Computed values

Formula & Functional & Result \\
\hline
LaPb3(110)/La2SiO5(100) & r²SCAN+rVV10 & shortest distance across 2.42 Å; interface dipole 1.92 eV \\
Fm-3m Cu(100) on I-42d ZnSnP2(100) & r²SCAN+rVV10 & shortest distance across 2.19 Å; interface dipole -0.315 eV \\
CoSn2(101)/PdP2O6(010) & r²SCAN+rVV10 & shortest distance across 1.97 Å \\
WC(11-20)/ZnO(11-20) & r²SCAN+rVV10 & shortest distance across 1.99 Å; interface dipole -0.51 eV \\
Pt2Si(101)/LuPO4(100) & r²SCAN+rVV10 & shortest distance across 2.22 Å; interface dipole 0.219 eV \\
TiB2(0001)/CaMoO4(101) & r²SCAN+rVV10 & shortest distance across 2.01 Å; interface dipole 2.37 eV \\
trigonal SiO2(10-10)/Ge4As2Te7(0001) & r²SCAN+rVV10 & shortest distance across 2.27 Å \\
SrO(100)/La2Sn2O7(100) & r²SCAN+rVV10 & shortest distance across 2.01 Å \\